Calculated properties

| Crystal | Space group | Functional | Remark | Result |
|---|---|---|---|---|
| Sc<sub>3</sub>BiTe<sub>3</sub> | P2<sub>1</sub>/m | r2SCAN+rVV10 | - | total spin moment per formula unit 0.00 μB |
| Tl<sub>2</sub>Na<sub>2</sub>P<sub>2</sub>S<sub>6</sub> | C2/m | r2SCAN+rVV10 | - | magnetic moment 0.00 μB/formula unit |
| Fe<sub>2</sub>TaHf | P4/mmm | r²SCAN | - | net moment per formula unit 0.00 μB |
| MgAg<sub>2</sub>GeTe<sub>4</sub> | I-4 | r2SCAN+rVV10 | - | total magnetic moment 0.00 μB per formula unit |
| MgBe2Zn2Po5 | C2 | r2SCANh | - | total spin moment 0.00 μB/formula unit |
| ZrRuPb<sub>2</sub>O<sub>6</sub> | I4/m | r²SCAN | another spin order may be lower | magnetic moment per formula unit 2.0 μB |
| Sc2Rh2O7 | Fd-3m | r²SCAN | - | total magnetic moment per formula unit 2.00 μ_B |
| IrVGe | F-43m | r2SCAN+rVV10 | - | magnetic moment 0.00 μB per formula unit |
| In<sub>2</sub>NiLa<sub>6</sub> | Fm-3m | r²SCAN | - | total spin moment 0.00 μB/formula unit |
| WVSr<sub>2</sub>O<sub>6</sub> | Fm-3m | HSE06 | not the ground state | net moment 3.0 μB/formula unit |
| Sn<sub>10</sub>Pd<sub>7</sub>Zr<sub>6</sub> | C222 | r²SCAN | - | net magnetic moment 0.00 μB per formula unit |
| NiMnSi | P-62m | PBE | - | magnetic moment per formula unit 2.97 μB |
| NpAg<sub>2</sub>Rb<sub>3</sub>Br<sub>9</sub> | P-3m1 | r2SCAN+rVV10 | - | net magnetic moment 0.00 μB/formula unit |
| AmCu<sub>3</sub>Ba<sub>2</sub>O<sub>6</sub> | P4/mmm | r2SCAN+U | - | magnetic moment per formula unit 0.00 μB |
| MnNa<sub>6</sub>O<sub>4</sub> | P6<sub>3</sub>mc | PBEsol | other calculations of this phase find no net moment | total spin moment 4.99 μB/formula unit |
| rutile-type iron(II) fluoride | - | r2SCAN-L | in its own antiferromagnetic order | magnetic moment 0.00 μB per formula unit |
| Pt<sub>2</sub>Co<sub>3</sub>Re<sub>3</sub> | Amm2 | PBEsol | another spin order may be lower | magnetic moment per formula unit 4.41 μB |
| SnO2 | C2/m | HSE06 | - | magnetic moment 0.00 μB/formula unit |
| GdCu2In | Fm-3m | HSE12s | other calculations of this phase find no net moment | total spin moment 7.14 μB/formula unit |
| chromium(II) chloride | P2<sub>1</sub> | r2SCAN+rVV10 | - | net magnetic moment 0.00 μB per formula unit |
| TcTi<sub>3</sub>N | Pm-3m | r²SCAN | - | total magnetic moment per formula unit 0.61 μB |
| WAlLa<sub>2</sub>N<sub>5</sub> | C2/m | r²SCAN | - | magnetic moment 0.00 μB per formula unit |
| VMoS<sub>2</sub>Se<sub>2</sub> | P-6m2 | LDA | - | magnetic moment per formula unit 0.00 μB |
| CrMnF<sub>5</sub> | C2/c | r²SCAN | - | total magnetic moment per formula unit 0.00 μ_B |
| U<sub>2</sub>N<sub>2</sub>S | P-3m1 | r²SCAN | other calculations of this phase find no net moment | magnetic moment 4.0 μB/formula unit |
| K2NiF4-type RuBa<sub>2</sub>O<sub>4</sub> | - | r²SCAN | the magnetic order is undecided | net magnetic moment 2.04 μB/formula unit |
| angelellite (Fe<sub>4</sub>O<sub>11</sub>As<sub>2</sub>) | - | r2SCAN+U | - | total spin moment 0.00 μB/formula unit |
| PtTa<sub>2</sub>Se<sub>7</sub> | C2/m | r2SCAN+rVV10 | - | total magnetic moment 0.00 μB per formula unit |
| Cd<sub>3</sub>Te<sub>2</sub>Cl<sub>2</sub> | I2<sub>1</sub>3 | r2SCAN+D4 | - | net magnetic moment 0.00 μB per formula unit |
| CuYCa<sub>2</sub>S<sub>4</sub> | C2/m | r²SCAN | - | magnetic moment 0.00 μB/formula unit |
| VSi2 | I4/mmm | r²SCAN | - | magnetic moment 0.00 μB per formula unit |
| VHfSi | F-43m | PBE | another spin order may be lower | magnetic moment per formula unit 3.82 μB |